Calculated properties

When Y2Ti2O5Te2 in I4/mmm is calculated with r2SCAN+rVV10, the imaginary part of the interband dielectric function at 3 eV is 4.9 and the imaginary part of the interband dielectric function at 5 eV is 7.9.
When CrPd2Pt in P4/mmm, tetragonal is calculated with r²SCAN, the relative change in magnetic moment per unit volumetric strain, (dM/M)/(dV/V) is 0.62 and the bulk modulus is 187 GPa.
When Cs3Pb2CdBr9 in P-3m1 is calculated with r2SCAN+rVV10, the electron eff. mass (ab plane) is 0.29 m₀ and the electron effective mass me* along the c direction is 0.28 m₀.
We ran r²SCAN on YCo6Si6 in P6/mmm and found that its bare conduction-electron plasma energy Ep is 3.62 eV, its lowest bare plasma energy over all polarisations is 1.95 eV, its lowest plasmon energy is 20.30 eV, its solar absorptance of an opaque sample is 47 %, its fraction of daylight transmitted by a 10-nm-thick film is 43 % and its bandwidth of hyperbolic dispersion is 0.38 eV.
When BaGaGeH in P3m1, trigonal is calculated with HSE06 + spin-orbit coupling, the undoped electrical conductivity over relaxation time at 600 K is 0.0014 ×10¹⁸ per Ω m s and the undoped electrical conductivity over relaxation time at 900 K is 0.047 ×10¹⁸ per Ω m s.
When hole carriers in MgBe2Se3 in Cc, monoclinic is calculated with HSE06 + spin-orbit coupling, the Seebeck coefficient S at T = 900 K and doping concentration 1e+18 cm⁻³ is 687 μV/K, the Seebeck coefficient S at T = 900 K and doping concentration 1e+19 cm⁻³ is 489 μV/K, the Seebeck coefficient S at T = 900 K and doping concentration 1e+20 cm⁻³ is 296 μV/K and the Seebeck coefficient S at T = 900 K and doping concentration 1e+21 cm⁻³ is 129 μV/K.
When niobium(V) oxybromide in P-421m, tetragonal is calculated with r2SCAN+rVV10, the Vzz at the Nb nucleus is -21.3 ×10²¹ V/m², the EFG asymmetry parameter η at the Nb site is 0.18, the absolute value of the nuclear quadrupole coupling constant of niobium is 165 MHz, the maximum niobium nuclear quadrupole resonance (NQR) frequency is 27.4 MHz, the Vzz at the O nucleus is -1.67 ×10²¹ V/m² and the EFG asymmetry parameter η at the O site is 0.32.
When EuZnGeS4 in Fddd, orthorhombic is calculated with r2SCAN+D4, the heat of formation is -1.1 eV per atom.
We ran HSE on Tl2InGaSe4 in I-4 and found that its calculated minimum direct band gap is 2.58 eV, its calculated energy gap including spin-orbit interaction is 2.04 eV and its calculated Eg^dir (with SOC) is 2.24 eV.
When MgPtPdSn in F-43m (on the lattice of MgPtPdAl) is calculated with GGA-PBEsol, the intrinsic resistivity at 300 K is 9 micro-ohm cm.
When SrO in P63/mmc (at 600 K) is calculated with r²SCAN, the lattice thermal conductivity κL is 3.5 W/mK, the monoisotopic lattice thermal conductivity is 3.5 W/mK, the κL at 100 nm grain size is 2.9 W/mK, the phonon thermal diffusivity is 1.5 mm²/s, the volumetric heat capacity at constant volume is 2.35 MJ/(m³ K) and the anharmonic phonon linewidth as a percentage of phonon frequency (weighted by heat capacity) is 6.8.
When Ga on the Mg site in magnesia is calculated with r²SCAN, the (+1/-1) level relative to the valence band maximum is 4.91 eV.
We ran r2SCAN+D3(BJ) on carbon diselenide in R-3c, rhombohedral (pressure: 1 GPa) and found that its absorption edge at α = 10 μm⁻¹ is 2.461 eV, its reflectance (589 nm) is 27.92 %, its 589 nm refractive index is 3.241, its k at 589 nm is 0.019, its 193 nm refractive index is 1.370 and its k at 193 nm is 0.502.
We ran HSE on Pt3TeSe3S2 in Cm, monoclinic ((010) biaxial strain, ε = -3%) and found that its N(E) within ~0.2 eV of EF is 0.091 states/eV per atom.
We ran r²SCAN on YNi2Ge2 in I4/mmm and found that its root mean square atomic displacement (Y, ∥ c, 298 K) is 0.087 Å, its u_rms of Y perpendicular to c at 298 K is 0.075 Å, its root mean square atomic displacement (Ni, ∥ c, 298 K) is 0.085 Å, its u_rms of Ni perpendicular to c at 298 K is 0.100 Å, its root mean square atomic displacement (Ge, ∥ c, 298 K) is 0.084 Å and its u_rms of Ge perpendicular to c at 298 K is 0.085 Å.
When Bi2Si2O7 in C2/m, monoclinic is calculated with optB88-vdW, the V/N is 14 Å^3/atom.